DFT results

1. InGa7N8 (indium gallium nitride) in Cm, monoclinic, O_N defect, Wyckoff position 2a at (0.27, 0, 0.67), chemical potentials set by the host's decomposition phases: r2SCAN with HSE06 band edges (remark: further charges may be stable) formation energy with Fermi level in mid gap 0.21 eV